DFT results

The (041) surface of ScNiZn in Cmcm (no spin) was studied in r2SCAN, where its γ$_{surf}$ equals 1.65 J/m2.